Simulation summary

| Formula | Method | Remark | Work of adhesion W_adh for rigid separation [J/m2] | Height of the monolayer above the substrate surface [Å] | Contact work function [eV] | Vacuum level (VL) shift due to the added sheet [eV] |
|---|---|---|---|---|---|---|
| monolayer α-In2Se3 (tetrahedral In down) on Mo(110) | r2SCAN+rVV10 | the sheet didn't stay whole | 5.141 | 1.944 | 4.677 | 0.930 |
| ML GaSe supported on Ti(0001) | r2SCAN+rVV10 | the sheet didn't stay whole | 5.01 | 1.90 | 4.75 | 0.194 |
| monolayer Sb2Te3 on Mo(110) | r2SCAN+rVV10 | the sheet didn't stay whole | 2.086 | 2.412 | 4.668 | -0.330 |
| ML MoSSe (Se side down) supported on Pd(100) | r2SCAN+rVV10 | - | 1.488 | 2.375 | 5.165 | 0.290 |